DFT results

## rhombohedral BN
r²SCAN+rVV10 results
2p-projected electron count per B site in the occupied bands: 1.3
occupied B 2p band centre relative to the VBM: -4.28 eV
2p-projected electron count per N site in the occupied bands: 4.2
occupied N 2p band centre relative to the VBM: -4.23 eV

## Pt2O3 (Cmc21, no. 36)
DFT-r2SCAN results
magnetic moment: 0.00 μ_B/atom

## olivine LiFeAsO4 (Pnma, no. 62)
r²SCAN+U results
mean on-site force constant Φ_ii of Li: 43 N/m
mean on-site force constant Φ_ii of Fe: 158 N/m
mean on-site force constant Φ_ii of As: 786 N/m
mean on-site force constant Φ_ii of O: 252 N/m

## LaCe(AsO4)2 (I-4m2, no. 119)
DFT-HSE06 results
calculated minimum direct energy gap: 3.65 eV

## ScOCl (Pmmn), Cl vacancy
DD-RSH-CAM results
remark: further charges may be stable
(+/0) donor level above the valence band: 5.79 eV
(+/0) donor level below the conduction band: 2.05 eV

## LaY2Au3 (P4/mmm, no. 123)
DFT-r2SCAN results
remark: metallic, and in good metals electrons carry most of the heat
B/G: 3.20
longitudinal sound velocity: 3.43 km s⁻¹
transverse sound velocity: 1.61 km s⁻¹
average sound speed v_avg: 1.82 km s⁻¹
Debye temperature: 187 K
glass limit of κ_lat: 0.44 W/(m K)

## Cd3Zn4S4Se3 (R3m, no. 160), neutral sulfur antisite on the selenium site (site 2 of 3), periodic cell with 42 atoms
DFT-HSE06 results
calculated widest band gap in the vicinity of the Fermi level: 2.005 eV
calculated occupied-unoccupied gap: 2.005 eV

## LaY3Rh4 (R-3m, no. 166)
DFT-r2SCAN results
CIELAB lightness L*: 71
a* (CIELAB colour): 7
b* value: 4
CIELAB chroma C*: 8